First-principles data

Sb3AsO6 (12-32) (R-3m) | r2SCAN+rVV10 | surface energy γ: 0.26 J m-2